Calculated properties

According to r²SCAN+rVV10, TaNbSe$_{3}$ (P2$_{1}$/m) has a total spin moment of 0.00 μB per formula unit.
At the r²SCAN+U level, β-CrAsO$_{4}$ shows a total spin moment of 3.0 μB per formula unit.
At the DFT (r2SCAN) level, LiPd$_{2}$F$_{6}$ (C2/c) shows a total spin moment of 0.00 μB per formula unit.
According to DFT (PBEsol), Mg$_{2}$HfRh$_{2}$Ag (P4/mmm) has a total spin moment of 0.00 μB per formula unit.
At the r²SCAN+rVV10 level, CaHI (P4/nmm) shows a total spin moment of 0.00 μB per formula unit.
According to r²SCAN+rVV10, In$_{5}$As$_{3}$Se$_{3}$ (Pmm2) has a total spin moment of 0.00 μB per formula unit.
According to DFT (r2SCAN), ThCoSi (I4$_{1}$md) has a total spin moment of 0.8 μB per formula unit.
At the DFT (r2SCAN) level, Cu(IO$_{3}$)$_{2}$ (P2$_{1}$) shows a total spin moment of 0.00 μB per formula unit.
At the BEEF-vdW level, FeCo2Ir2ZnGa2 (P4mm) (remark: another spin order may be lower) shows a total spin moment of 4.80 μB per formula unit.
According to r²SCANh, AgBO2 (Cc) has a total spin moment of 0.00 μB per formula unit.
According to r²SCAN+rVV10, Rb$_{2}$VI$_{2}$Br$_{4}$ (Fmmm) has a total spin moment of 0.00 μB per formula unit.
According to r²SCAN+U+rVV10, FeTeBr$_{7}$ (P1) has a total spin moment of 0.00 μB per formula unit.
At the vdW-DF-cx level, Cs4Au3 (R-3m) (remark: the magnetic order is undecided) shows a total spin moment of 0.69 μB per formula unit.
At the HSE06+D3(BJ) level, Ti$_{2}$VSSe$_{5}$ (P3m1) (remark: doubtful: the run may have ended in a false, metastable or unconverged electronic or spin state; another spin order may be lower) shows a total spin moment of 1.07 μB per formula unit.
According to r²SCANh, Lu$_{14}$YAgBi$_{16}$O$_{48}$ (P1) has a total spin moment of 0.00 μB per formula unit.
At the DFT (PBEsol) level, Mn2Co4GeSb (P4/mmm) (remark: another spin order may be lower) shows a total spin moment of 11.00 μB per formula unit.
At the DFT (r2SCAN) level, Zr$_{2}$Ni$_{12}$P$_{7}$ (P$\bar{6}$) shows a total spin moment of 0.00 μB per formula unit.
According to r²SCAN+rVV10, HfSb$_{6}$SiTe$_{12}$ (P3m1) has a total spin moment of 0.00 μB per formula unit.
At the PBEsol+SOC level, GdIn (Pm-3m) (remark: another spin order may be lower) shows a total spin moment of 7.14 μB per formula unit.
According to r²SCAN+U+rVV10, NaNi$_{3}$O$_{6}$ (Cmcm) (remark: the magnetic order is undecided) has a total spin moment of 0.00 μB per formula unit.
At the DFT (r2SCAN) level, szomolnokite (H$_{2}$FeSO$_{5}$) (C2/c) (remark: not the ground state) shows a total spin moment of 4.00 μB per formula unit.
At the DFT (r2SCAN) level, PdAg2 (C2/m) shows a total spin moment of 0.00 μB per formula unit.
At the DFT (r2SCAN) level, Mg3Al2Ge3 (Pnma) shows a total spin moment of 0.00 μB per formula unit.
According to DFT (PBEsol), Mn$_{3}$FeB$_{4}$ (Pc) (remark: another spin order may be lower) has a total spin moment of 6.53 μB per formula unit.
According to OFR2, Ba3Co2O6 (I4/mmm) (remark: other calculations of this phase find no net moment) has a total spin moment of 6.36 μB per formula unit.
According to hybrid DFT (HSE06), CsScO$_{2}$ (P6$_{3}$/mmc) has a total spin moment of 0.00 μB per formula unit.
According to DFT-LDA, TaPd$_{2}$ (Immm) has a total spin moment of 0.00 μB per formula unit.
According to r²SCAN+rVV10, NaAlGe$_{2}$Se$_{2}$ (R3m) has a total spin moment of 0.00 μB per formula unit.
At the DFT (r2SCAN) level, Y$_{2}$Ni$_{8}$Be$_{9}$ (R$\bar{3}$m) shows a total spin moment of 0.00 μB per formula unit.
At the DFT (r2SCAN) level, GdZn$_{15}$GaGe$_{15}$As$_{24}$P$_{8}$ (P1) (remark: the magnetic order is undecided) shows a total spin moment of 7.00 μB per formula unit.
According to DFT (PBEsol), MgNd2Ni2 (P4/mbm) (remark: other calculations of this phase find no net moment) has a total spin moment of 6.87 μB per formula unit.
At the hybrid DFT (HSE06) level, Sm$_{2}$MnIr$_{2}$ (C2/m) (remark: another spin order may be lower) shows a total spin moment of 10.83 μB per formula unit.